{"formula": "Gd3Co11B4", "sg": "P6/mmm", "xc": "DFT (r2SCAN)", "DOS(E_F) [per eV per atom]": 0.60}
{"formula": "chromium germanide Cr5Ge3", "sg": "I4/mcm, no. 140", "case": "(100)-oriented surface, top layer Cr, then Ge", "xc": "DFT (r2SCAN)", "tensile surface stress τ averaged over in-plane directions [N/m]": 2.3}
{"formula": "copper chromium selenide CuCrSe2", "sg": "R3m, no. 160", "case": "P = 15 GPa", "xc": "hybrid DFT (HSE06)", "remark": "without LO-TO splitting", "highest-frequency Γ mode without LO–TO splitting [1/cm]": 355}
{"formula": "MgZnSe2", "sg": "Pmc21", "case": "Li on Zn's site", "xc": "r2SCAN+rVV10 with HSE06 band edges", "remark": "further charges may be stable", "free-to-bound emission linewidth at 300 K (electron capture in charge state 0) [eV]": 0.38}
{"formula": "Pt3Ag2", "sg": "R-3m", "case": "(0001) surface", "xc": "DFT (r2SCAN)", "r²SCAN ΔE_ads(H) [eV]": -0.53, "r2SCAN E_ad(CO) [eV]": -1.73, "ΔE(H*) − ΔE(CO*) computed with r2SCAN [eV]": 1.20}
{"formula": "UMoO6", "sg": "P21/c", "case": "(010) surface", "xc": "DFT (r2SCAN)", "specific surface energy [J/m^2]": 0.33}
{"formula": "Ta4RuC2", "sg": "Cmcm", "xc": "DFT (r2SCAN)", "maximum ρλ over the transport axes [×10⁻¹⁶ Ω m²]": 21.3}
{"formula": "dysprosium silver selenide DyAgSe2", "sg": "P212121, no. 19", "xc": "r2SCANh", "remark": "without LO-TO splitting", "highest-frequency Γ mode without LO–TO splitting [1/cm]": 209}